crystal & space group & theory & remark & result & expt. \\
\hline
Mg2HgPo3 & Fdd2 & DFT-r2SCAN & - & theoretical density 6.45 g/cm³; decomposition energy (negative if stable) 15 meV atom⁻¹; cohesive energy per atom 2.26 eV per atom & - \\
TiCa3OS4 & P-1 & DFT-r2SCAN & - & theoretical density 2.78 g/cm³; decomposition energy (negative if stable) 47 meV atom⁻¹; cohesive energy per atom 5.24 eV per atom & - \\
amorphous CoSiB (atomic ratio Co:Si:B = 71:17:12) & - & DFT-r2SCAN & a learned potential made the glass & density (d) 7.756 g/cm³; average CN 12.0; avg. bond length 2.437 Å; formation energy per atom -0.0878 eV per atom & - \\
Te2S5 & P212121 & r²SCAN+rVV10 & - & theoretical density 3.90 g/cm³; decomposition energy (negative if stable) 43 meV atom⁻¹; cohesive energy per atom 2.87 eV per atom & - \\
AgPtAuO2 & C2/m & DFT-r2SCAN & - & theoretical density 12.41 g/cm³; cohesive energy per atom 3.90 eV per atom; electronic density of states at the Fermi level N(E_F) 0.064 per eV per atom & - \\
In4BaGeSi2 & P4/mmm & DFT-PBEsol & - & theoretical density 5.963 g/cm³; average nearest-neighbor distance 2.834 Å; a-axis length 4.554 Å; c 9.738 Å; avg. NN distance at the In site (4 neighbors) 2.931 Å & - \\
uranium nickel germanide (UNiGe) & Pnma & DFT-r2SCAN & - & theoretical density 11.41 g/cm³; decomposition energy (negative if stable) -61 meV atom⁻¹; cohesive energy per atom 5.19 eV per atom; electronic density of states at the Fermi level N(E_F) 0.67 per eV per atom & - \\
calcium ruthenium boride (CaRu3B2) & P6/mmm & DFT-r2SCAN & - & theoretical density 7.66 g/cm³ & - \\
iridium zinc boride (Ir7Zn5B3) & Pmma & DFT-r2SCAN & - & theoretical density 15.17 g/cm³; decomposition energy (negative if stable) -3 meV atom⁻¹; cohesive energy per atom 5.37 eV per atom; electronic density of states at the Fermi level N(E_F) 0.26 per eV per atom & - \\
dimanganese phosphide (Mn2P) & P4/nmm & DFT-PBEsol & not the ground state & theoretical density 6.863 g/cm³; average nearest-neighbor distance 2.267 Å; a-axis length 3.380 Å; c 5.964 Å; avg. NN distance at the P site (9 neighbors) 2.367 Å & Mn2P (P-62m): density = 6.33 g/cm³ \\
gallium titanium oxide (GaTiO3) & C2/m & r²SCAN+U & - & theoretical density 4.88 g/cm³; decomposition energy (negative if stable) 47 meV atom⁻¹ & - \\
amorphous FeCoSiB (atomic ratio Fe:Co:Si:B = 62:12:10:16) & - & DFT-r2SCAN & a learned potential made the glass & mass per unit volume 7.18 g/cm³ & - \\